crystal & method & remark & result \\
\hline
InAs$_{1-x}$P$_{x}$ (x = 0.5625)/Hg$_{0.3125}$Cd$_{0.25}$Mg$_{0.4375}$S$_{0.75}$Se$_{0.25}$ interface (substrate: InP(110)) & HSE06 with spin–orbit coupling & this method failed a lab check: barrier for electrons & CBM of Hg$_{0.3125}$Cd$_{0.25}$Mg$_{0.4375}$S$_{0.75}$Se$_{0.25}$ relative to InAs$_{0.4375}$P$_{0.5625}$ -0.074 eV \\
In$_{0.1875}$Al$_{0.3125}$Ga$_{0.5}$As/AlAs interface (substrate: AlAs(001)) & HSE06 with spin–orbit coupling & - & CBM of AlAs relative to In$_{0.1875}$Al$_{0.3125}$Ga$_{0.5}$As -0.023 eV; VBM of In$_{0.1875}$Al$_{0.3125}$Ga$_{0.5}$As relative to AlAs 0.476 eV; computed energy gap of In$_{0.1875}$Al$_{0.3125}$Ga$_{0.5}$As 1.540 eV; computed energy gap of AlAs 1.992 eV \\
In$_{x}$Al$_{1-x}$As (x = 0.5)/In$_{x}$Ga$_{1-x}$Sb (x = 0.1875) interface (substrate: In$_{0.75}$Al$_{0.25}$As(001)) & HSE06 with spin–orbit coupling & - & CBM of In$_{0.1875}$Ga$_{0.8125}$Sb relative to In$_{0.5}$Al$_{0.5}$As 0.284 eV; VBM of In$_{0.5}$Al$_{0.5}$As relative to In$_{0.1875}$Ga$_{0.8125}$Sb -1.03 eV; computed energy gap of In$_{0.5}$Al$_{0.5}$As 1.25 eV; computed energy gap of In$_{0.1875}$Ga$_{0.8125}$Sb 0.502 eV \\
Si$_{1-x}$Ge$_{x}$ (x = 0.25)/Si$_{0.71875}$Ge$_{0.15625}$Sn$_{0.125}$ interface (substrate: Si(001)) & HSE06 with spin–orbit coupling & - & CBM of Si$_{0.71875}$Ge$_{0.15625}$Sn$_{0.125}$ relative to Si$_{0.75}$Ge$_{0.25}$ -0.0574 eV; VBM of Si$_{0.75}$Ge$_{0.25}$ relative to Si$_{0.71875}$Ge$_{0.15625}$Sn$_{0.125}$ -0.351 eV; computed energy gap of Si$_{0.75}$Ge$_{0.25}$ 0.935 eV; computed energy gap of Si$_{0.71875}$Ge$_{0.15625}$Sn$_{0.125}$ 0.527 eV \\
In$_{0.6875}$Ga$_{0.3125}$As$_{0.6875}$Sb$_{0.3125}$/GaSb interface (substrate: GaSb(001)) & HSE06 with spin–orbit coupling & - & CBM of GaSb relative to In$_{0.6875}$Ga$_{0.3125}$As$_{0.6875}$Sb$_{0.3125}$ 0.731 eV; VBM of In$_{0.6875}$Ga$_{0.3125}$As$_{0.6875}$Sb$_{0.3125}$ relative to GaSb -0.294 eV; computed energy gap of In$_{0.6875}$Ga$_{0.3125}$As$_{0.6875}$Sb$_{0.3125}$ 0.153 eV; computed energy gap of GaSb 0.589 eV \\
β-Al$_{0.75}$In$_{0.5}$Ga$_{0.75}$O$_{3}$/β-Ga$_{2}$O$_{3}$ interface (substrate: β-Ga$_{2}$O$_{3}$(001)) & a dielectric-dependent hybrid with spin–orbit coupling & - & CBM of β-Ga$_{2}$O$_{3}$ relative to β-Al$_{0.75}$In$_{0.5}$Ga$_{0.75}$O$_{3}$ -0.061 eV; computed energy gap of β-Al$_{0.75}$In$_{0.5}$Ga$_{0.75}$O$_{3}$ 4.990 eV; computed energy gap of β-Ga$_{2}$O$_{3}$ 5.041 eV \\
Al$_{x}$Ga$_{1-x}$N (x = 0.1875)/Al$_{x}$Ga$_{1-x}$N (x = 0.875) interface (substrate: Al$_{0.1875}$Ga$_{0.8125}$N(10$\bar{1}$0)) & HSE06 with spin–orbit coupling & - & CBM of Al$_{0.875}$Ga$_{0.125}$N relative to Al$_{0.1875}$Ga$_{0.8125}$N 0.764 eV; computed energy gap of Al$_{0.1875}$Ga$_{0.8125}$N 3.62 eV; computed energy gap of Al$_{0.875}$Ga$_{0.125}$N 4.88 eV \\
Al0.125Ga0.875As0.375Sb0.625/In0.5Al0.4375Ga0.0625As on GaAs0.375Sb0.625(001) & HSE06 with spin–orbit coupling & - & CBM of In$_{0.5}$Al$_{0.4375}$Ga$_{0.0625}$As relative to Al$_{0.125}$Ga$_{0.875}$As$_{0.375}$Sb$_{0.625}$ -0.187 eV; VBM of Al$_{0.125}$Ga$_{0.875}$As$_{0.375}$Sb$_{0.625}$ relative to In$_{0.5}$Al$_{0.4375}$Ga$_{0.0625}$As 0.656 eV; computed energy gap of Al$_{0.125}$Ga$_{0.875}$As$_{0.375}$Sb$_{0.625}$ 0.741 eV; computed energy gap of In$_{0.5}$Al$_{0.4375}$Ga$_{0.0625}$As 1.21 eV \\
Zn$_{x}$Mg$_{1-x}$Te (x = 0.3125)/Hg$_{0.6875}$Zn$_{0.3125}$Se$_{0.0625}$Te$_{0.9375}$ interface (substrate: MgTe(001)) & HSE06 with spin–orbit coupling & - & CBM of Hg$_{0.6875}$Zn$_{0.3125}$Se$_{0.0625}$Te$_{0.9375}$ relative to Zn$_{0.3125}$Mg$_{0.6875}$Te -1.489 eV; VBM of Zn$_{0.3125}$Mg$_{0.6875}$Te relative to Hg$_{0.6875}$Zn$_{0.3125}$Se$_{0.0625}$Te$_{0.9375}$ -0.772 eV; computed energy gap of Zn$_{0.3125}$Mg$_{0.6875}$Te 2.456 eV; computed energy gap of Hg$_{0.6875}$Zn$_{0.3125}$Se$_{0.0625}$Te$_{0.9375}$ 0.195 eV \\
GaAs$_{1-x}$P$_{x}$ (x = 0.25)/Al$_{x}$Ga$_{1-x}$As (x = 0.125) interface (substrate: GaAs(001)) & HSE06 with spin–orbit coupling & - & CBM of Al$_{0.125}$Ga$_{0.875}$As relative to GaAs$_{0.75}$P$_{0.25}$ -0.0722 eV; VBM of GaAs$_{0.75}$P$_{0.25}$ relative to Al$_{0.125}$Ga$_{0.875}$As 0.00503 eV; computed energy gap of GaAs$_{0.75}$P$_{0.25}$ 1.51 eV; computed energy gap of Al$_{0.125}$Ga$_{0.875}$As 1.44 eV \\
ZnSe0.125Te0.875/ZnTe on ZnTe(110) & HSE06 with spin–orbit coupling & - & CBM of ZnTe relative to ZnSe$_{0.125}$Te$_{0.875}$ 0.234 eV; VBM of ZnSe$_{0.125}$Te$_{0.875}$ relative to ZnTe -0.039 eV; computed energy gap of ZnSe$_{0.125}$Te$_{0.875}$ 1.794 eV; computed energy gap of ZnTe 1.989 eV \\
β-Al$_{0.75}$In$_{0.5}$Ga$_{0.75}$O$_{3}$/β-(Al$_{x}$Ga$_{1-x}$)$_{2}$O$_{3}$ (x = 0.125) interface (substrate: β-Ga$_{2}$O$_{3}$($\bar{2}$01)) & a dielectric-dependent hybrid with spin–orbit coupling & - & CBM of β-Al$_{0.25}$Ga$_{1.75}$O$_{3}$ relative to β-Al$_{0.75}$In$_{0.5}$Ga$_{0.75}$O$_{3}$ -0.044 eV; computed energy gap of β-Al$_{0.75}$In$_{0.5}$Ga$_{0.75}$O$_{3}$ 4.969 eV; computed energy gap of β-Al$_{0.25}$Ga$_{1.75}$O$_{3}$ 5.247 eV \\